With DFT (r2SCAN), we obtain for Mn2FePtCo2 (P4mm) (remark: doubtful; another spin order may be lower) a total moment μ_tot of 10.34 μB per formula unit.
With rev-vdW-DF2, we obtain for MnS2 (Pa-3) (remark: other calculations of this phase find no net moment) a total moment μ_tot of 1.00 μB per formula unit.